Compound, Space group, System, Theory, Remark, Result
strontium orthogermanate, Fddd, Vac_Sr, r²SCAN with HSE06 band edges, -, photoluminescence linewidth at 300 K for recombination of a conduction-band electron with the defect in charge state -1 0.68 eV
CdBeS2, Pna21, Cd vacancy, r²SCAN with HSE06 band edges, further charges may be stable, photoluminescence linewidth at 300 K for recombination of a conduction-band electron with the defect in charge state -1 0.40 eV
MgZn2O3, Imm2, Cr_Mg, r²SCAN with HSE06 band edges, further charges may be stable, emission FWHM at 300 K for hole capture in charge state +1 0.71 eV
Nb2O2(SO4)3, Pna21, "Mo on Nb's site, site 4a at 0.06 0.12 0", r²SCAN with HSE06 band edges, "Its formation energy is below zero at every Fermi level, so either the crystal takes up this defect in bulk, or a competing phase that would limit it isn't listed", photoluminescence linewidth at 300 K for recombination of a conduction-band electron with the defect in charge state +1 0.80 eV